First-principles data

Y₂C electride (R3̄m, no. 166), (0001) in-plane biaxial strain of -0.8% | HSE12s | lowest zone-centre optic mode frequency (negative when imaginary) 132.8 cm^-1
PdInSn (F4̄3m, no. 216) | DFT-LDA | lowest zone-centre optic mode frequency (negative when imaginary) 132.7 cm^-1
Mn₂AlB₂ MAB phase (Cmmm, no. 65), +3% (001) biaxial strain, out-of-plane dimension fixed | r²SCAN | lowest zone-centre optic mode frequency (negative when imaginary) 148.3 cm^-1
Ga₇Sb₅As₂ (R3m, no. 160), under 2 GPa pressure | PET-OMAD-S+D3(BJ) (machine-learned potential) | lowest zone-centre optic mode frequency (negative when imaginary) 24.36 cm^-1
In₂GaSb₃ (C2/m, no. 12) | PET-OMat-S (machine-learned potential) | lowest zone-centre optic mode frequency (negative when imaginary) 14.50 cm^-1
IBr₃ (P1̄, no. 2), under 1 GPa pressure | PET-OMAD-S+D3(BJ) (machine-learned potential) | lowest zone-centre optic mode frequency (negative when imaginary) 43.66 cm^-1
Mg₂Ge (P4/nmm, no. 129) | PET-OMAD-S (machine-learned potential) | lowest zone-centre optic mode frequency (negative when imaginary) 96.21 cm^-1
SrHfSb (I4/mmm, no. 139) | GGA-PBEsol | lowest zone-centre optic mode frequency (negative when imaginary) 78.92 cm^-1